First-principles data

crystal	space group	method	result
β-Y2NCl3	-	DFT-r2SCAN	αe 3.39; electron polaron binding energy 154 meV; electron polaron mass 3.6 mₑ; average longitudinal optical (LO) phonon energy 43 meV
chalcopyrite silver aluminium diselenide	-	DFT-r2SCAN	αe 0.400; electron polaron binding energy 13 meV; electron polaron mass 0.18 mₑ; Fröhlich α (holes) 0.884; hole-polaron binding energy Eb 28 meV; average longitudinal optical (LO) phonon energy 32 meV
Cl6 Pb2 Pd1	P21/c	r2SCAN+rVV10 and r2SCAN	αe 7.77; average longitudinal optical (LO) phonon energy 18 meV
Na2PtS2	Cmc21	DFT-r2SCAN	αe 2.08; electron polaron binding energy 53 meV; electron polaron mass 1.1 mₑ; average longitudinal optical (LO) phonon energy 25 meV
As2 Sr2 Zn1	Cmc21	r2SCAN+rVV10 and r2SCAN	αe 0.459; electron polaron binding energy 11 meV; electron polaron mass 0.16 mₑ; Fröhlich α (holes) 0.796; hole-polaron binding energy Eb 18 meV; h⁺ polaron eff. mass 0.38 mₑ
As1 P1 Sr2 Zn1	Cmc21	r2SCAN+rVV10 and r2SCAN	αe 0.532; electron polaron binding energy 15 meV; electron polaron mass 0.21 mₑ; Fröhlich α (holes) 0.863; hole-polaron binding energy Eb 23 meV; h⁺ polaron eff. mass 0.45 mₑ
Ag1 As1 Ba1	P63/mmc	r2SCAN+rVV10 and r2SCAN	αe 0.265; electron polaron binding energy 4.7 meV; electron polaron mass 0.049 mₑ; Fröhlich α (holes) 0.446; hole-polaron binding energy Eb 7.9 meV; h⁺ polaron eff. mass 0.20 mₑ
SiO2 (silicon(IV) oxide)	C2221	DFT-r2SCAN	αe 1.81; electron polaron binding energy 191 meV; electron polaron mass 0.78 mₑ; Fröhlich α (holes) 4.88; hole-polaron binding energy Eb 539 meV; average longitudinal optical (LO) phonon energy 103 meV
Cd2Os(CN)6 (cadmium hexacyanoosmate(II))	P-31m	DFT-r2SCAN	αe 2.37; electron polaron binding energy 78 meV; electron polaron mass 1.1 mₑ; Fröhlich α (holes) 3.35; hole-polaron binding energy Eb 112 meV; h⁺ polaron eff. mass 2.8 mₑ
Ca3AsP	P21/c	r2SCAN+rVV10 and r2SCAN	αe 0.801; electron polaron binding energy 26 meV; electron polaron mass 0.37 mₑ; Fröhlich α (holes) 1.58; hole-polaron binding energy Eb 51 meV; h⁺ polaron eff. mass 1.5 mₑ
O7 P2 Pb1 Zn1	P21/c	DFT-r2SCAN	αe 4.63; electron polaron binding energy 219 meV; electron polaron mass 3.7 mₑ; average longitudinal optical (LO) phonon energy 44 meV
Mg2 O3 Zn1	Cc	DFT-r2SCAN	αe 1.18; electron polaron binding energy 96 meV; electron polaron mass 0.41 mₑ; average longitudinal optical (LO) phonon energy 80 meV
BaCa2Ti2H14	I4/mmm	DFT-r2SCAN	αe 1.99; electron polaron binding energy 128 meV; electron polaron mass 1.6 mₑ
BaCa(CO3)2	P321	DFT-r2SCAN	αe 4.34; electron polaron binding energy 226 meV; electron polaron mass 3.1 mₑ; Fröhlich α (holes) 8.60; average longitudinal optical (LO) phonon energy 49 meV
Li2Cr2O7·2H2O	C2/c	DFT-r2SCAN	αe 5.92; Fröhlich α (holes) 8.09; average longitudinal optical (LO) phonon energy 62 meV
La2 Se5 Zr1	Pnma	r2SCAN+rVV10 and r2SCAN	αe 1.21; electron polaron binding energy 29 meV; electron polaron mass 0.94 mₑ; Fröhlich α (holes) 0.940; hole-polaron binding energy Eb 22 meV; h⁺ polaron eff. mass 0.51 mₑ
Ge2 O6 Si1	C2/c	DFT-r2SCAN	αe 1.88; electron polaron binding energy 144 meV; electron polaron mass 0.72 mₑ; Fröhlich α (holes) 6.48; average longitudinal optical (LO) phonon energy 75 meV
Ba2 Li1 N4 Re1	P21/m	DFT-r2SCAN	αe 2.32; electron polaron binding energy 92 meV; electron polaron mass 1.2 mₑ; Fröhlich α (holes) 5.41; hole-polaron binding energy Eb 228 meV; average longitudinal optical (LO) phonon energy 39 meV
Be1 N2 Sn1	Pna21	DFT-r2SCAN	αe 0.481; electron polaron binding energy 42 meV; electron polaron mass 0.26 mₑ; Fröhlich α (holes) 1.05; hole-polaron binding energy Eb 93 meV
Al1 Ga1 O3	Pna21	DFT-r2SCAN	αe 1.72; electron polaron binding energy 133 meV; electron polaron mass 0.47 mₑ; Fröhlich α (holes) 10.3; average longitudinal optical (LO) phonon energy 76 meV
Ca3Ga4O9	Cmm2	DFT-r2SCAN	αe 2.04; electron polaron binding energy 121 meV; electron polaron mass 0.56 mₑ; Fröhlich α (holes) 7.17; average longitudinal optical (LO) phonon energy 58 meV
Bi2Ti2O7 (bismuth pyrotitanate)	C2/m	DFT-r2SCAN	αe 2.68; electron polaron binding energy 168 meV; electron polaron mass 2.1 mₑ; Fröhlich α (holes) 3.67; hole-polaron binding energy Eb 232 meV; average longitudinal optical (LO) phonon energy 60 meV
Cu1 O2 Rb3	P21/c	DFT-r2SCAN	αe 3.84; electron polaron binding energy 108 meV; electron polaron mass 1.8 mₑ; average longitudinal optical (LO) phonon energy 27 meV
Na2 O21 P6 Ta2	P63/m	DFT-r2SCAN	αe 4.40; electron polaron binding energy 385 meV; electron polaron mass 5.9 mₑ; average longitudinal optical (LO) phonon energy 82 meV